First-principles data

## SnSe(010) (Cmcm)/MgGeAs2(001) (I-42d)
r²SCAN+rVV10 results
interface separation energy: 0.76 J/m2
shortest interatomic distance across the interface: 2.56 Å
interface dipole: -1.00 eV

## LuMg(100) (Pm-3m)/BaO(100) (Fm-3m)
r²SCAN+rVV10 results
remark: this method failed a lab check: work of separation
interface separation energy: 1.36 J/m2

## Ag3Sn(100) (Pmmn)/CoSi(111) (P2_13)
r²SCAN+rVV10 results
interface separation energy: 2.55 J/m2
shortest interatomic distance across the interface: 2.48 Å
contact potential difference Φ(Ag3Sn) − Φ(CoSi): -0.65 eV

## CaSe(100) (Fm-3m)/SrSnO3(010) (Pnma)
r²SCAN+rVV10 results
interface separation energy: 1.90 J/m2
shortest interatomic distance across the interface: 2.38 Å
interface dipole: 0.587 eV

## Tb(0001) (P6_3/mmc)/WSe2(0001) (P6_3/mmc)
r²SCAN+rVV10 results
remark: this method failed a lab check: work of separation
interface separation energy: 1.25 J/m2

## MoSi2(001) (I4/mmm)/Rb2PtC2(10-10) (P-3m1)
r²SCAN+rVV10 results
remark: this method failed a lab check: work of separation
interface separation energy: 0.44 J/m2

## PtSn(10-11) (P6_3/mmc)/TiO2(100) (P4_2/mnm)
r²SCAN+rVV10 results
remark: this method failed a lab check: work of separation
interface separation energy: 0.673 J/m2

## R32 Ni3Se2(10-11) on P63/mmc C(0001)
r²SCAN+rVV10 results
interface separation energy: 0.36 J/m2
shortest interatomic distance across the interface: 3.42 Å
contact potential difference Φ(Ni3Se2) − Φ(C): 0.35 eV

## film of Cu(111) on B-terminated TaB2(0001)
r²SCAN+rVV10 results
work of interfacial separation per unit area: 3.18 J/m2
work of adhesion (capped at twice the metal surface energy): 3.18 J/m2
Young's contact angle: 44 deg
interface distance d_int: 1.84 Å

## Hf(10-11) (P6_3/mmc)/Sr3As4(110) (Fdd2)
r²SCAN+rVV10 results
remark: this method failed a lab check: work of separation
interface separation energy: 2.81 J/m2

## ThSe(100) (Fm-3m)/RuSi(100) (P2_13)
r²SCAN+rVV10 results
remark: this method failed a lab check: work of separation
interface separation energy: 2.45 J/m2

## PbTi3O7(001) (P2_1/m)/PtF4(110) (Fdd2)
r²SCAN+rVV10 results
interface separation energy: 1.16 J/m2
shortest interatomic distance across the interface: 2.04 Å
interface dipole: -2.88 eV